Computed values

Task: estimate the r2SCAN meta-GGA result for YSeI in No. 59.
Answer: mh* along the heaviest direction 1.05 mₑ, vertical energy spacing from the valence band edge to the next band below 0.49 eV, smallest splitting between the lowest and next conduction bands near the conduction band minimum 0.00 eV, minimum splitting between the top two valence bands near the VBM 0.01 eV, abs(Ec↑ − Ec↓) 0.00 eV and energy separation between the VBM and the opposite-spin valence band edge 0.00 eV

Task: estimate the r2SCAN meta-GGA result for hexagonal diyttrium dioxide sulfide.
Answer: mh* along the heaviest direction 6.62 mₑ, vertical energy spacing from the valence band edge to the next band below 0.00 eV, smallest splitting between the lowest and next conduction bands near the conduction band minimum 2.03 eV and minimum splitting between the top two valence bands near the VBM 0.00 eV

Q: What does r²SCAN+rVV10 give for Sr2BN2I in No. 187 (remark: or more)?
A: The mh* along the heaviest direction is 50 mₑ.

Task: estimate the r2SCAN meta-GGA result for ZnSiAsP in Pmm2.
Answer: mh* along the heaviest direction 7.16 mₑ, valence-band DOS effective mass 0.75 mₑ, vertical energy spacing from the valence band edge to the next band below 0.39 eV, minimum splitting between the top two valence bands near the VBM 0.29 eV, contrast between the preferred directions of electrons and holes 12.6 and heavier-carrier mean m* 0.30 mₑ